r²SCAN run on Sn3Ge4 (tin germanide) (P-1, #2) finished: unit-cell parameter a = 4.290 Å, b-axis length = 7.424 Å, c-axis lattice parameter = 12.88 Å
r²SCAN run on SnGe2O6 (P42/mnm, #136), temperature: 300, grain: 20 finished: lattice thermal conductivity along the most conductive direction at 300 K (BTE, r2SCAN) = 28.01 W m-1 K-1, r2SCAN-BTE orientationally averaged lattice thermal conductivity at 300 K in the isotopically pure limit = 25.61 W m-1 K-1, proportion of heat-carrying phonon scattering due to four-phonon interactions in an r2SCAN BTE calculation at 300 K = 2.3 %, thermal-conductivity-weighted median phonon mean free path at 300 K from r2SCAN BTE calculations = 64.3 nm, aa component of the lattice thermal conductivity tensor at 300 K (BTE with r2SCAN force constants) = 22.69 W m-1 K-1, component of the lattice thermal conductivity tensor along b at 300 K (DFT-r2SCAN, BTE) = 22.69 W m-1 K-1
r2SCAN+rVV10 shifted to the HSE06 gap run on C16H11F3N2O3 (P-1, #2) finished: RI (long-wavelength limit) = 1.81, electronic part of the relative permittivity (ε_el) = 3.29, index of refraction n for 589 nm light = 1.90, long-wavelength birefringence = 0.352, birefringence (λ = 589 nm) = 0.466, V_d = 9.6
r²SCAN run on Gd3GaO6 (Cmc21) finished: modulus of rigidity = 62 GPa, E = 163 GPa